Calculated properties

O8 Se1 Te3 (space group P-1) by r2SCAN+D4 => cell volume (24 atoms) 353.0 Å³
ordered Cd0.5Zn0.5Sn0.5Ge0.5Se2 (space group Pm) by MACE-MPA-0 (machine-learned potential) => volume of the unit cell (8 atoms) 221.3 Å³